Computed values

At the r²SCAN+rVV10 level, BaAgZnSb₂ [I4̄m2] shows an average imaginary part of the interband relative permittivity (800–2500 nm) of 12.
At the DFT (r2SCAN) level, MgMn₂AlGe₂ [P4mm] shows an average imaginary part of the interband relative permittivity (800–2500 nm) of 18.
At the DFT (r2SCAN) level, β-Ta2H [C222] shows an average imaginary part of the interband relative permittivity (800–2500 nm) of 19.
At the DFT (r2SCAN) level, Pd₅Ge₂ [C2/c] shows an average imaginary part of the interband relative permittivity (800–2500 nm) of 45.